DFT results

r2SCAN gives ScTi2Al5 in I4/mmm, no. 139 an interband imaginary permittivity ε″ at 3 eV of 15 and an interband imaginary permittivity ε″ at 5 eV of 11.